DFT results

| Crystal | Space group | Case | Method | Remark | Result |
|---|---|---|---|---|---|
| ordered Hf0.5Zr0.5O2 | Pc | Y_Hf-Sc_Hf pair, an ordered alloy | PBE0 | - | pairing energy ((Sc_Hf-Y_Hf)^0 formed from Sc_Hf^0 + Y_Hf^0, positive means attraction) 0.56 eV; pairing energy ((Sc_Hf-Y_Hf)^2- formed from Sc_Hf^- + Y_Hf^-, positive means attraction) -0.14 eV |
| C | Fd-3m | B on C's site next to P on C's site | r2SCAN meta-GGA | - | pairing energy ((B_C-P_C)^0 formed from B_C^- + P_C^+, positive means attraction) 0.86 eV |
| silicon | - | Co_i-In_Si pair | HSE06 hybrid DFT | - | pairing energy ((In_Si-Co_i)^0 formed from In_Si^- + Co_i^+, positive means attraction) 0.53 eV |
| 4H-silicon carbide | P6_3mc | vanadium-on-Si substitution complexed with a B-on-C substitution | HSE06 hybrid DFT | - | pairing energy ((B_C-V_Si)^0 formed from B_C^- + V_Si^+, positive means attraction) 0.99 eV; pairing energy ((B_C-V_Si)^- formed from B_C^- + V_Si^0, positive means attraction) 0.01 eV; pairing energy ((B_C-V_Si)^2- formed from B_C^- + V_Si^-, positive means attraction) -0.91 eV |
| zinc-blende Si0.5Ge0.5 | - | O_i-P_Ge pair, an ordered alloy | HSE06 hybrid DFT | - | pairing energy ((P_Ge-O_i)^+ formed from P_Ge^+ + O_i^0, positive means attraction) 0.32 eV; pairing energy ((P_Ge-O_i)^- formed from P_Ge^+ + O_i^0 + 2 e⁻, positive means attraction) 0.63 eV |
| MgO | Fm-3m | N on O's site next to interstitial H | r2SCAN meta-GGA | N_O–H_i(+4) may not be converged | pairing energy ((N_O-H_i)^4+ formed from N_O^3+ + H_i^+, positive means attraction) -0.63 eV |
| cubic yttrium oxide | Ia-3 | H_i-Si_Y pair | r2SCAN meta-GGA | - | pairing energy ((Si_Y-H_i)^2+ formed from Si_Y^+ + H_i^+, positive means attraction) 0.38 eV; pairing energy ((Si_Y-H_i)^0 formed from Si_Y^+ + H_i^-, positive means attraction) 0.18 eV |
| monoclinic IGZO | P2/m | Sn_Ga-Ga_Zn pair, an ordered alloy | PBE0 | - | pairing energy ((Ga_Zn-Sn_Ga)^2+ formed from Ga_Zn^+ + Sn_Ga^+, positive means attraction) -0.37 eV |